Crystal	Symmetry	Functional	Calculated band gap [eV]
As$_{24}$Cd$_{11}$Fe	C222	HSE06	1.06
Zr2PtZn	P4/mmm	r2SCAN	0.00